Simulation summary

## monoclinic ZnSnN₂ [P2₁/c, no. 14]
DFT-LDA results
unit-cell volume (Z = 4): 219.2 Å³

## MgZn4Se5 [I-4]
MACE-MPA-0 (machine-learned potential) results
unit-cell volume (20 atoms): 487.9 Å³
volume per atom: 24.40 Å³

## kesterite Ag₂ZnGeS₄ [I4̄, no. 82]
HSE results
unit-cell volume (16 atoms): 348.6 Å³

## monoclinic LiTl₃Pa₂Te₆ [C2/m, no. 12]
r2SCAN+rVV10 results
unit-cell volume: 828.5 Å³
number of atoms in the cell: 24
volume per atom: 34.52 Å³

## XA-type Mn₂CoGa
PET-OMat-S (machine-learned potential) results
unit-cell volume: 191.8 Å³
number of atoms in the cell: 16
volume per atom: 11.99 Å³

## In4Se3S [P3m1]
PET-OMat-S+D3(BJ) (machine-learned potential) results
unit-cell volume: 229.4 Å³
number of formula units Z: 1

## orthorhombic Ca₂Rh₃ [Cmce, no. 64]
r²SCAN results
unit-cell volume: 406.2 Å³
number of atoms in the cell: 20
volume per atom: 20.31 Å³

## orthorhombic TiNbRh₆In₄ [Pmmm, no. 47]
r²SCAN results
unit-cell volume: 195.0 Å³
number of formula units Z: 1

## NbTaMo4 [Cmmm]
r²SCAN results
unit-cell volume: 196.0 Å³
number of formula units Z: 2
volume per atom: 16.34 Å³

## Ti4Ag4Cu4Al3Ga [P-43m]
r²SCAN results
unit-cell volume: 239.7 Å³
number of formula units Z: 1
volume per atom: 14.98 Å³

## orthorhombic BaCuSn₂ [Cmcm, no. 63]
r²SCAN results
unit-cell volume (16 atoms): 438.6 Å³

## orthorhombic Ba₂OI₂ [Ibam, no. 72]
r²SCAN results
unit-cell volume (20 atoms): 730.1 Å³
volume per atom: 36.51 Å³

## wurtzite AlSb
MACE-MPA-0 (machine-learned potential) results
unit-cell volume (4 atoms): 119.8 Å³

## trigonal HfMoCN [P3m1, no. 156]
GGA-PBE results
unit-cell volume: 45.12 Å³
number of atoms in the cell: 4

## tetragonal SrPdSi₃ [I4mm, no. 107]
AM05 results
unit-cell volume (Z = 2): 182.3 Å³

## tetragonal KRuP [P4/nmm, no. 129]
r2SCAN+rVV10 results
unit-cell volume: 162.5 Å³
number of formula units Z: 2

## hexagonal MoO₃ [P6₃, no. 173]
PET-OMat-S (machine-learned potential) results
unit-cell volume (Z = 2): 100.3 Å³

## hexagonal TiO₂ [P6₃/mmc, no. 194]
GGA-PBE results
unit-cell volume: 297.6 Å³
number of atoms in the cell: 12

## hexagonal MoTi₂C₂Si [P6̄m2, no. 187]
DFT-LDA results
unit-cell volume (Z = 2): 137.1 Å³

## tetragonal Sc₅Sb₄S [I4/mmm, no. 139]
r²SCAN results
unit-cell volume: 479.4 Å³
number of atoms in the cell: 20
volume per atom: 23.97 Å³

## Mg2SnSiN4 [I-4]
PET-OMat-S (machine-learned potential) results
unit-cell volume: 200.3 Å³
number of formula units Z: 2
volume per atom: 12.52 Å³

## Nb7Cu6 [R-3m]
r²SCAN results
unit-cell volume (hexagonal axes, 39 atoms): 584.2 Å³
volume per atom: 14.98 Å³

## hexagonal TaAs [P6₃/mmc, no. 194]
MACE-MPA-0 (machine-learned potential) results
unit-cell volume (Z = 2): 69.00 Å³

## monoclinic Y₂Sc₂ZrP₃ [P2₁/m, no. 11]
r2SCAN+rVV10 results
unit-cell volume: 332.3 Å³
number of formula units Z: 2

## rhombohedral Sb₂TeS₂ [R3m, no. 160]
r2SCAN+rVV10 results
unit-cell volume (hexagonal axes, 15 atoms): 403.1 Å³

## hexagonal GaAlSe₂ [P6̄m2, no. 187]
r2SCAN+D3(BJ) results
unit-cell volume: 197.4 Å³
number of formula units Z: 2

## Fe2Rh5Sn [Pbam]
r²SCAN results
unit-cell volume (Z = 2): 229.4 Å³

## TeO2 [P42/mbc]
rVV10 results
unit-cell volume (Z = 8): 398.2 Å³

## orthorhombic Na₂AgCuO₄ [Amm2, no. 38]
GGA-PBE results
unit-cell volume: 235.8 Å³
number of atoms in the cell: 16

## TiFe2C [Fm-3m]
r²SCAN results
unit-cell volume: 152.8 Å³
number of atoms in the cell: 16

## gamma-NaFeO₂
r2SCAN+U results
unit-cell volume: 222.4 Å³
number of formula units Z: 4

## ZnGeO3 [Cm]
GGA-PBE results
unit-cell volume: 229.1 Å³
number of atoms in the cell: 20